PBEsol run on hexagonal Co2Nb in P6_3/mmc finished: net moment per formula unit = 0.76 μB
r2SCAN run on tetragonal BeCd4Se5 in I-4 finished: net moment per formula unit = 0.00 μB